[r2SCAN] Ag2BeSnS4 (space group I-4), at 300 K: median free path (heat carriers) = 20 nm, median speed (heat carriers) = 1.6 km/s, median lifetime (heat carriers) = 10 ps
[r2SCAN] CaAg2O4 (space group I41/a), at 300 K: median free path (heat carriers) = 51 nm, median speed (heat carriers) = 2.9 km/s, median lifetime (heat carriers) = 17 ps
[r2SCAN] RuBa₃NaO₆ (space group No. 167), at a temperature of 600 K: median free path (heat carriers) = 18 nm, median speed (heat carriers) = 2.6 km/s, median lifetime (heat carriers) = 6.2 ps
[r2SCAN] L12 GaFe₃, at a temperature of 600 K: median free path (heat carriers) = 5.7 nm, median speed (heat carriers) = 2.8 km/s, median lifetime (heat carriers) = 1.9 ps
[r²SCAN+U] CrAlBi₂O₆ (space group No. 146), at a temperature of 300 K: median free path (heat carriers) = 61 nm, median speed (heat carriers) = 2.8 km/s, median lifetime (heat carriers) = 21 ps
[r2SCAN] InAlO2 (space group R-3m), at 300 K (remark: These force constants put the top of the spectrum at 704 cm⁻¹, where frozen waves give 798, so the fit is doubtful): median free path (heat carriers) = 50 nm, median speed (heat carriers) = 4.2 km/s, median lifetime (heat carriers) = 12 ps
[r²SCAN+U] Fe₁₂O₁₃ (space group No. 1), at a temperature of 300 K: median free path (heat carriers) = 32 nm, median speed (heat carriers) = 3.2 km/s, median lifetime (heat carriers) = 8.2 ps
[r²SCAN+rVV10] Lu₂CAt₂ (space group No. 164), at a temperature of 300 K: median free path (heat carriers) = 20 nm, median speed (heat carriers) = 1.8 km/s, median lifetime (heat carriers) = 12 ps
[r2SCAN] Al₂Ga₄O₉ (space group No. 165), at a temperature of 300 K: median free path (heat carriers) = 89 nm, median speed (heat carriers) = 4.6 km/s, median lifetime (heat carriers) = 17 ps
[r2SCAN] CrB-type zirconium monosilicide, at a temperature of 600 K: median free path (heat carriers) = 53 nm, median speed (heat carriers) = 3.9 km/s, median lifetime (heat carriers) = 11 ps
[r2SCAN] V₃GaCoSe₈ (space group No. 160), at a temperature of 300 K: median free path (heat carriers) = 85 nm, median speed (heat carriers) = 2.6 km/s, median lifetime (heat carriers) = 30 ps
[r2SCAN] Ba2Si3O8 (space group P21), at 600 K: median free path (heat carriers) = 5.1 nm, median speed (heat carriers) = 2.3 km/s, median lifetime (heat carriers) = 2.0 ps
[r2SCAN] PdK₂H₄ (space group No. 139), at a temperature of 300 K: median free path (heat carriers) = 14 nm, median speed (heat carriers) = 1.8 km/s, median lifetime (heat carriers) = 7.1 ps
[r²SCAN+rVV10] BaCa2SbP (space group P4mm), at 300 K: median free path (heat carriers) = 19 nm, median speed (heat carriers) = 1.9 km/s, median lifetime (heat carriers) = 9.9 ps
[r²SCAN+rVV10] Ba₃Se₂S (space group No. 15), at a temperature of 600 K: median free path (heat carriers) = 21 nm, median speed (heat carriers) = 1.9 km/s, median lifetime (heat carriers) = 9.9 ps
[r2SCAN] BaSbO2Cl (space group Cmcm), at 600 K: median free path (heat carriers) = 7.6 nm, median speed (heat carriers) = 2.3 km/s, median lifetime (heat carriers) = 4.2 ps
[r2SCAN] Bi₂YO₄I (space group No. 123), at a temperature of 600 K: median free path (heat carriers) = 7.3 nm, median speed (heat carriers) = 2.0 km/s, median lifetime (heat carriers) = 4.3 ps
[r²SCAN+U] LiCoF4 (space group P21/c), at 300 K: median free path (heat carriers) = 7.4 nm, median speed (heat carriers) = 2.8 km/s, median lifetime (heat carriers) = 2.4 ps
[r2SCAN] gittinsite (ZrCaSi₂O₇), at a temperature of 600 K: median free path (heat carriers) = 2.0 nm, median speed (heat carriers) = 3.2 km/s, median lifetime (heat carriers) = 0.66 ps
[r2SCAN] Ta₅B₆ (space group No. 65), at a temperature of 300 K: median free path (heat carriers) = 150 nm, median speed (heat carriers) = 2.8 km/s, median lifetime (heat carriers) = 57 ps
[r2SCAN] V₄Ag₂CaO₁₂ (space group No. 125), at a temperature of 300 K: median free path (heat carriers) = 9.8 nm, median speed (heat carriers) = 2.1 km/s, median lifetime (heat carriers) = 4.9 ps
[r2SCAN] carlfriesite (CaTe₃O₈), at a temperature of 600 K: median free path (heat carriers) = 13 nm, median speed (heat carriers) = 2.5 km/s, median lifetime (heat carriers) = 4.5 ps
[r²SCAN+U] VUO₅ (space group No. 57), at a temperature of 600 K: median free path (heat carriers) = 12 nm, median speed (heat carriers) = 2.9 km/s, median lifetime (heat carriers) = 2.6 ps
[r2SCAN] orthorhombic dinickel germanide, at a temperature of 300 K: median free path (heat carriers) = 5.3 nm, median speed (heat carriers) = 2.1 km/s, median lifetime (heat carriers) = 2.3 ps
[r2SCAN] Dy3ReO7 (space group C2221), at 300 K: median free path (heat carriers) = 33 nm, median speed (heat carriers) = 2.7 km/s, median lifetime (heat carriers) = 12 ps
[r²SCAN+U] CoSrAs₂O₇ (space group No. 14), at a temperature of 300 K: median free path (heat carriers) = 26 nm, median speed (heat carriers) = 2.5 km/s, median lifetime (heat carriers) = 9.1 ps
[r2SCAN] B8 aluminum monophosphide, at a temperature of 300 K: median free path (heat carriers) = 9.0 nm, median speed (heat carriers) = 4.1 km/s, median lifetime (heat carriers) = 2.1 ps
[r²SCAN+U] perovskite praseodymium orthochromite, at a temperature of 600 K: median free path (heat carriers) = 39 nm, median speed (heat carriers) = 3.3 km/s, median lifetime (heat carriers) = 9.5 ps
[r2SCAN] V₂B₃ (space group No. 63), at a temperature of 300 K: median free path (heat carriers) = 360 nm, median speed (heat carriers) = 6.2 km/s, median lifetime (heat carriers) = 59 ps
[r²SCAN+U] CrZnP₂O₇ (space group No. 2), at a temperature of 600 K: median free path (heat carriers) = 4.0 nm, median speed (heat carriers) = 3.1 km/s, median lifetime (heat carriers) = 1.3 ps
[r²SCAN+rVV10] Mg₄TeSe₂S (space group No. 115), at a temperature of 300 K: median free path (heat carriers) = 54 nm, median speed (heat carriers) = 2.1 km/s, median lifetime (heat carriers) = 30 ps
[r²SCAN+rVV10] Ga₂Mg₂Se₄S (space group No. 164), at a temperature of 600 K: median free path (heat carriers) = 14 nm, median speed (heat carriers) = 2.2 km/s, median lifetime (heat carriers) = 6.1 ps